Calculated properties

LaZn$_2$PN$_4$ [I-42m, #121] (at 300 K) was studied in r2SCAN meta-GGA, where its lattice thermal conductivity (a) equals 9.4 W/(m K), its lattice thermal conductivity (b) equals 9.4 W/(m K) and its lattice thermal conductivity (c) equals 6.7 W/(m K).

Ca$_2$La$_3$Sb$_3$O$_{14}$ [R-3m, #166] (at 600 K) was studied in r2SCAN meta-GGA, where its lattice thermal conductivity equals 1.8 W/(m K), its isotopically pure lattice thermal conductivity equals 1.8 W/(m K), its lattice thermal conductivity in 100 nm grains equals 1.6 W/(m K), its lattice thermal diffusivity equals 0.65 mm²/s, its isochoric heat capacity equals 2.79 MJ/(m³ K) and its heat capacity weighted anharmonic linewidth percent of frequency equals 7.0.

Within r2SCAN+rVV10, BaSrGaGeN [P2$_1$/m, #11] (at 600 K) is found to have a lattice thermal conductivity (a) of 1.3 W/(m K), a lattice thermal conductivity (b) of 2.2 W/(m K) and a lattice thermal conductivity (c) of 1.1 W/(m K).

Al$_4$(P$_2$S$_6$)$_3$ [C2, #5] (at 300 K) was studied in r2SCAN+rVV10, where its lattice thermal conductivity equals 5.9 W/(m K), its isotopically pure lattice thermal conductivity equals 6.0 W/(m K), its lattice thermal conductivity in 100 nm grains equals 3.3 W/(m K), its lattice thermal diffusivity equals 3.5 mm²/s, its isochoric heat capacity equals 1.68 MJ/(m³ K) and its heat capacity weighted anharmonic linewidth percent of frequency equals 1.4.